Na2CoNiO3 (space group C2/c) | PBE+U | unit cell volume 706.2 Å³ | number of formula units Z 8
Sc8CoCu2 (space group C2/m) | r2SCAN | unit cell volume 439.8 Å³ | number of atoms in the cell 22 | volume per atom 19.99 Å³
Ni3As2Se2 (space group P-3m1) | r2SCAN | unit cell volume 114.5 Å³ | number of atoms in the cell 7
TaNb2CN2 (space group Cm) | SevenNet-l3i5 (machine-learned potential) | cell volume (12 atoms) 134.9 Å³